| Crystal | Space group | System | Functional | Remark | Result | experiment |
|---|---|---|---|---|---|---|
| Al substituting for Si at the Si(001)/SiO2 interface (graded model) | - | 1.69×10¹⁴/cm² | r2SCAN meta-GGA | an idealized interface; this method failed its lab check | segregation energy (from the interior of Si) -0.90 eV | - |
| trigonal ordered Cd0.2Zn0.8S | P3m1, #156 | In atom occupying a Cd lattice site (InCd), 1a position (0, 0, 0), optimal growth conditions for forming this defect | r²SCAN with HSE06 band edges | further charges may be stable | formation energy with Fermi level in mid gap -0.28 eV | - |
| orthorhombic Bi6Cr2O15 | Ccc2, #37 | - | r2SCAN meta-GGA | - | mean Bader charge (Bi) 1.99 e; mean Bader charge (Cr) 2.17 e; mean Bader charge (O) -1.08 e | - |
| tetragonal Ba3Y2O6 | I4/mmm, #139 | p-type conduction | r²SCAN + SOC | - | Seebeck coefficient at 900 K (doping 1e+18 per cm³) 783 μV/K; Seebeck coefficient at 900 K (doping 1e+19 per cm³) 585 μV/K; Seebeck coefficient at 900 K (doping 1e+20 per cm³) 389 μV/K; Seebeck coefficient at 900 K (doping 1e+21 per cm³) 211 μV/K | - |
| orthorhombic RbOH·H2O | Cmc21, #36 | - | r2SCAN meta-GGA | - | formation energy -1.3 eV/atom | RbOH(H2O) (phase not stated): formation enthalpy -177.8 kcal/mol (298 K) |
| monoclinic Ca2Rh2Bi | C2/c, #15 | - | r2SCAN meta-GGA | - | interband ε2 (3 eV) 9.0; interband ε2 (5 eV) 5.9 | - |
| rhombohedral BaSrRhIn | R3m, #160 | - | r²SCAN+rVV10 | - | electrons per atom (filled shells, In 5p) 2.4; band centre from the Fermi level (filled shells, In 5p) -2.21 eV | - |
| orthorhombic WMo2Ru2 | Fmm2, #42 | - | GGA-PBEsol | - | density of states within about 0.4 eV of the Fermi level 0.964 states/eV per atom; highest zone-centre vibration of the computed cell 259.6 cm⁻¹ | - |
| monoclinic Ca2GaGeAs | P21/m, #11 | - | r²SCAN+rVV10 | - | permittivity at 633 nm (ε1) 10; permittivity at 633 nm (ε2) 14 | - |
| tetragonal MnF2(100) with a tetragonal AlInAs2(112) [zincblende (110)] overlayer | - | - | r²SCAN+rVV10 | - | work of separation 0.812 J/m²; shortest distance across 1.75 Å; interface dipole -0.130 eV | - |
| IrRh2Fe3Pd2 | Fmmm | - | MACE-MPA-0 (machine-learned potential) | - | shear modulus (Hill average) 94.89 GPa; Young's modulus (Hill average) 245.3 GPa; Poisson's ratio (Hill average) 0.292; longitudinal speed of sound in a polycrystal 5.307 km/s; transverse speed of sound in a polycrystal 2.874 km/s; elastic Debye temperature 395.6 K | - |
| Pd2InGa5 | Immm | - | r2SCAN meta-GGA | - | shear modulus 18.3 GPa; Young's modulus 51.6 GPa; Poisson ratio 0.41; density 8.05 g/cm³; hydrostatic bulk modulus 90.3 GPa; universal anisotropy index 8.1 | - |
| orthorhombic AgHS | Aem2, #39 | 2D form, 4-layer | MGGAC | - | surface ionization energy 5.7 eV | - |
| rhombohedral LaCoCu2 | R3m, #160 | - | r²SCAN+rVV10 | - | volume 18 Å³/atom | - |
| (101) tetragonal MgSnBi2 surface | I-42d, #122 | - | r²SCAN+rVV10 | - | surface energy 0.5 J/m2 | - |
| rhombohedral Cd7Se5Te2 | R3m, #160 | - | GW (G₀W₀@r²SCAN) | - | calculated smallest direct gap 0.981 eV | - |
| rhombohedral CuFeF6 | R-3, #148 | temperature: 600 K | r²SCAN+U | - | frequency below which heat is carried in 100 nm grains (50%) 93 cm-1; frequency below which heat is carried in 100 nm grains (90%) 324 cm-1 | - |
| (010) monoclinic MnFeSi2 surface | P21, #4 | top layer MnSi, then FeSi | r2SCAN meta-GGA | - | work function 4.4 eV | - |
| rhombohedral SnTe | - | - | HSE06 hybrid DFT | - | calculated least direct gap 0.34 eV | SnTe (Fm-3m): band gap 0.3 eV (0 K) |
| rhombohedral Hf2V3Co | R-3m, #166 | - | r²SCAN+rVV10 | - | formation energy -0.2 eV/atom | - |
| BaSn5 | P6/mmm | - | PBEsol + SOC | - | resistivity at 300 K (a) 19 μΩ cm; resistivity at 300 K (c) 94 μΩ cm | - |
| orthorhombic PrPS | Pnma, #62 | temperature: 600 K | r2SCAN meta-GGA | - | lattice thermal conductivity (a) 2.9 W/(m K); lattice thermal conductivity (b) 4.0 W/(m K); lattice thermal conductivity (c) 1.7 W/(m K) | - |
| cubic ScFe5 | F-43m, #216 | - | r2SCAN meta-GGA | - | states at the Fermi level per eV per atom of its element (Sc 3d) 0.40; states at the Fermi level per eV per atom of its element (Fe 3d) 0.46 | - |
| AlVO4 | C2/m | - | r2SCAN meta-GGA | - | electron mass (along b) 1.5 m_e; electron mass (at 11° from the normal to the bc plane) 20 m_e; electron mass (at 11° from c) 45 m_e | - |
| monoclinic ZrO2(11-1) with a pyrite-type PdSb2(100) overlayer | - | - | r²SCAN+rVV10 | this method failed a lab check: work of separation | work of separation 0.52 J/m² | - |
| BaLaBiO4 | Imma | - | r2SCAN meta-GGA | - | field gradient Vzz (Ba) -1.38 ×10²¹ V/m²; field gradient's asymmetry (Ba) 0.63; quadrupole coupling size (Ba) 7.88 MHz; highest NQR line (Ba) 4.19 MHz; field gradient Vzz (La) -22.3 ×10²¹ V/m²; field gradient's asymmetry (La) 0.09 | - |
| orthorhombic SrSc2Te4 | Pnma, #62 | - | HSE06 hybrid DFT | - | calculated band gap 1.1 eV | - |
| tetragonal Ca2Cu4ZnGe3 | P-4m2, #115 | - | HSE06 hybrid DFT | - | density of states within about 0.4 eV of the Fermi level 0.329 states/eV per atom | - |
| Pd6AuZn | P4/mmm | - | r2SCAN meta-GGA | - | states at the Fermi level 1.03 per eV per atom | - |
| rhombohedral YScAu4Ga2 | R-3m, #166 | - | r2SCAN meta-GGA | - | field gradient Vzz (Ga) 2.06 ×10²¹ V/m²; field gradient's asymmetry (Ga) 0.00; quadrupole coupling size (Ga) 8.53 MHz; highest NQR line (Ga) 4.27 MHz | - |
| tetragonal ordered Mg0.25Zn0.75Te | I-42m, #121 | light: 520, lifetime: 1, gap: HSE06, bands: semilocal | AMSET (on r²SCAN's bands) | - | mobility of electrons in the cell 440.7 cm²/(V s); mobility of holes in the cell 53.5 cm²/(V s) | - |
| Ni4CuSb | C2/m | - | r2SCAN meta-GGA | - | bulk modulus 187 GPa | - |